Computed values

## La3CSb (P6_3/mmc), (10-10) surface plane, film thickness 18.1 Å
DFT-r2SCAN results
density of states within about 0.2 eV of the Fermi level: 1.021 states/eV per atom

## Sc5Fe2Ag (I4/mcm)
DFT-r2SCAN results
formation energy: -0.06 eV/atom

## Cs3Nd2BiSe6 (C2/m)
DFT-HSE06 results
remark: 4f levels left out
theoretical least direct gap: 3.22 eV

## NaMnSb (P4/nmm)
DFT-r2SCAN results
quadrupole coupling size (Mn): 7.98 MHz
highest NQR line (Mn): 2.39 MHz
field gradient Vzz (Sb): -2.21 ×10²¹ V/m²
field gradient's asymmetry (Sb): 0.00
quadrupole coupling size (Sb): 29.0 MHz
highest NQR line (Sb): 8.71 MHz

## CsSc8Si2Te8 (P2/m)
r2SCAN+rVV10 results
bulk modulus: 39 GPa

## K3TlPu2S6 (C2/m)
DFT-HSE06 results
theoretical least direct gap: 0.82 eV

## YMgInSe3 (Cmcm)
r2SCAN+rVV10 results
energy above hull: 111 meV/atom
cohesive energy: 4.22 eV/atom
density: 4.74 g/cm³

## Sb/HfO2 stack
r2SCAN with HSE06 band edges results
remark: a learned potential made the glass; doubtful
hole barrier: 3.39 eV